Simulation summary

[HSE06 hybrid DFT] Mg2ScNbO6 (Fm-3m): cell volume V (Z = 4) = 495.0 Å³
[r2SCAN meta-GGA] Co2Cu3 (R-3m): cell volume V (hexagonal axes) = 169.0 Å³, number of atoms in the cell = 15
[r2SCAN meta-GGA] Rb2Au17 (R-3m): cell volume V (hexagonal axes) = 1157 Å³, number of atoms in the cell = 57
[DFT (PBE)] δ-vanadium(III) nitride: cell volume V (8 atoms) = 70.44 Å³
[r2SCAN meta-GGA] ZrPd2NiSi4 (Pm): cell volume V (Z = 1) = 119.0 Å³
[DFT (PBEsol)] Ba4Cl3F5 (Pm): cell volume V = 276.3 Å³, number of formula units Z = 1
[DFT (PBEsol)] In2AlP2As (P3m1): cell volume V (6 atoms) = 146.9 Å³
[MACE-MPA-0 (machine-learned potential)] cobalt monosilicide (CoSi) (Pnma): cell volume V (Z = 4) = 92.66 Å³, volume per atom = 11.58 Å³